First-principles data

| formula | space group | method | result |
|---|---|---|---|
| Sn$_{2}$Se$_{3}$Te | P3m1, #156 | r2SCAN+rVV10 | unit cell volume 162.4 Å³; number of formula units Z 1 |
| Ga5N2As3 | I-4m2 | DFT-PBE | unit cell volume (20 atoms) 374.6 Å³; volume per atom 18.73 Å³ |
| LiCuS | Fddd, #70 | hybrid DFT (HSE06) | unit cell volume (48 atoms) 813.6 Å³; volume per atom 16.95 Å³ |
| SrSnSSe | P4/mmm, #123 | PET-MAD-S 1.6 (machine-learned potential) | unit cell volume 110.9 Å³; number of atoms in the cell 4 |
| PdAu$_{2}$Zn | I$\bar{4}$m2, #119 | BEEF-vdW | unit cell volume (8 atoms) 135.0 Å³; volume per atom 16.87 Å³ |
| K$_{2}$CaSe$_{2}$ | P$\bar{3}$m1, #164 | r2SCAN+rVV10 | unit cell volume (Z = 1) 153.9 Å³ |
| GdFe$_{5}$Si$_{3}$ | P4/mmm, #123 | DFT (r2SCAN) | unit cell volume (9 atoms) 124.2 Å³ |
| La$_{2}$YScO$_{6}$ | P1, #1 | vdW-DF3-opt1 | unit cell volume 308.9 Å³; number of atoms in the cell 20 |
| CuPd$_{4}$In | Cmmm, #65 | DFT (r2SCAN) | unit cell volume 181.3 Å³; number of formula units Z 2 |
| Fe$_{3}$PdO | Pm$\bar{3}$m, #221 | DFT-PBEsol | unit cell volume 55.57 Å³; number of formula units Z 1; volume per atom 11.11 Å³ |
| Ni10PbSiAs2 | I4/mmm | DFT-PBEsol | unit cell volume 344.6 Å³; number of atoms in the cell 28; volume per atom 12.31 Å³ |
| K$_{4}$Os$_{2}$TaNbO$_{12}$ | I4$_{1}$/amd, #141 | HSE06+D3 | unit cell volume 955.2 Å³; number of atoms in the cell 80 |
| Pt$_{2}$S$_{2}$SeTe | Pm, #6 | r2SCAN+rVV10 | unit cell volume (6 atoms) 122.4 Å³ |
| Co$_{2}$Cu$_{2}$Ni$_{3}$ | P$\bar{1}$, #2 | EAM (force field) | unit cell volume 78.44 Å³; number of atoms in the cell 7; volume per atom 11.21 Å³ |
| PdNiCu$_{2}$Sn$_{4}$ | P$\bar{3}$m1, #164 | SevenNet-l3i5 (machine-learned potential) | unit cell volume (8 atoms) 152.1 Å³ |
| NbIr$_{3}$ | Pm$\bar{3}$m, #221 | mBEEF | unit cell volume 57.15 Å³; number of formula units Z 1 |